Task: estimate the DFT-r2SCAN result for SnPdIrSc [F-43m].
Answer: energy above hull 50 meV/atom, cohesive energy 5.41 eV/atom, states at Fermi level 0.59 per eV per atom, unenhanced Sommerfeld coefficient 5.60 mJ/(mol K²), density 11.25 g/cm³ and formation energy with spin-orbit coupling -0.763 eV/atom

In the lab, PbMg2 (antifluorite, Fm-3m) shows a density of 5.1 g/cm³. In the lab, PbMg2 (fluorite, Fm-3m) shows a formation enthalpy of -52.7 kJ/mol (298 K).
Q: What does DFT-r2SCAN give for PbMg2 [Pnma]?
A: The energy above hull is 65 meV/atom, the cohesive energy is 2.19 eV/atom, the states at Fermi level is 0.23 per eV per atom, the unenhanced Sommerfeld coefficient is 1.65 mJ/(mol K²), the density is 5.73 g/cm³ and the formation energy with spin-orbit coupling is -0.128 eV/atom.

Task: estimate the DFT-r2SCAN result for BaAgB9O15 [R3c].
Answer: vibrational entropy (50 K) 47 J/(mol K), vibrational entropy (100 K) 122 J/(mol K), vibrational entropy (200 K) 255 J/(mol K), vibrational entropy (298 K) 372 J/(mol K), vibrational entropy (600 K) 668 J/(mol K) and vibrational entropy (1000 K) 952 J/(mol K)

Task: estimate the DFT-r2SCAN result for FeMnGe [P-3m1].
Answer: energy above hull 97 meV/atom, cohesive energy 3.98 eV/atom, states at Fermi level 0.57 per eV per atom, unenhanced Sommerfeld coefficient 3.99 mJ/(mol K²) and density 7.74 g/cm³

Q: What does r2SCAN, quasi-harmonic to first order, at constant pressure, with the electrons' part, if any give for Ti2Pd2Au [Cmcm]?
A: The heat capacity at constant pressure at 300 K by r2SCAN is 124.5 J/(mol K).

Task: estimate the r2SCAN+rVV10 result for K2Pu2VS6 [C2/m].
Answer: energy above hull 58 meV/atom, cohesive energy 4.65 eV/atom, states at Fermi level 0.29 per eV per atom, unenhanced Sommerfeld coefficient 7.5 mJ/(mol K²), density 4.70 g/cm³ and formation energy with spin-orbit coupling -1.695 eV/atom

Q: What does r2SCAN+rVV10 give for Ni2Se [Cmcm]?
A: The energy above hull is 64 meV/atom, the cohesive energy is 4.36 eV/atom, the states at Fermi level is 0.68 per eV per atom, the unenhanced Sommerfeld coefficient is 4.80 mJ/(mol K²) and the density is 7.08 g/cm³.

Q: What does PBEsol+DMFT give for the (101) facet of AgRh2Y3 [P4/mmm] (9.7 Å thick layer)?
A: The electronic heat capacity coefficient γ is 12.378 mJ/(mol K²).